Computed values

crystal & method & p type limit above valence band [eV] \\
\hline
cerussite (PbCO₃) & r2SCAN with HSE06 band edges & 1.25 \\